Simulation summary

Compound  Symmetry  Method  Lowest optical vibration at Γ [cm⁻¹]  Highest vibration at Γ, without the longitudinal shift [cm⁻¹]
Ta2B  No. 140  DFT (r2SCAN)  -150  570